We ran DFT (r2SCAN) on GdRuO4 (C2/c) (T = 300 K) and found that its a-axis phonon thermal conductivity κph is 8.2 W m-1 K-1, its lattice thermal conductivity along the b axis is 6.4 W m-1 K-1 and its κ_lat (c axis) is 8.6 W m-1 K-1. We ran r²SCAN+U shifted to the HSE06 gap on PtCrTaO6 (P42nm) and found that its calculated absorption onset relative to the band gap is 0.63 eV, its direct absorption edge (α = 10 μm⁻¹) is 3.74 eV, its α at 589 nm (direct transitions only) is 0.00 per μm and its limiting efficiency of a 0.5-micrometre-thick solar cell based on the direct absorption spectrum is 3.7 %. We ran DFT (r2SCAN) on CoTi2Se4 (C2/m) and found that its elastic stiffness C11 is 121 GPa, its elastic stiffness C12 is 38.7 GPa, its elastic stiffness C13 is 41.2 GPa, its elastic stiffness C22 is 143 GPa, its elastic stiffness C23 is 44.0 GPa and its elastic stiffness C33 is 129 GPa. We ran r²SCAN+rVV10 on C18H15NO2 (P-1) and found that its energy spacing of the two uppermost valence bands is 0.02 eV. When interstitial H in InAl3Sb4 (P-43m) (in the growth that favours it most) is calculated with r²SCAN+rVV10 with HSE06 band edges, the E_form at the VBM (q = +1) is 1.41 eV and the E_form at the VBM (q = -1) is 2.49 eV. When Pd2Cu5Ag2 (C2/m) is calculated with DFT (r2SCAN), the bare conduction-electron plasma energy Ep is 6.44 eV, the minimum unscreened plasma energy over polarizations is 5.97 eV, the plasmonic quality factor −ε1/ε2 at 633 nm is 0.74, the solar absorptivity of the opaque material is 29 %, the visible light transmission (VLT) through a 10 nm film is 33 % and the width of the photon-energy range with hyperbolic dispersion is 0.00 eV. When Cr2GaC MAX phase (P63/mmc) is calculated with HISS, the DOS within ~0.4 eV of EF is 0.272 states/eV per atom. We ran r²SCAN+U shifted to the HSE06 gap on Na2Ce3Br8 (P1) and found that its long-wavelength index of refraction is 2.51, its high-frequency dielectric constant is 6.32, its n at 589 nm is 1.87, its optical anisotropy Δn in the long-wavelength limit is 1.281, its birefringence Δn at 589 nm is 0.427 and its direct absorption edge (α = 1 μm⁻¹) is 0.73 eV.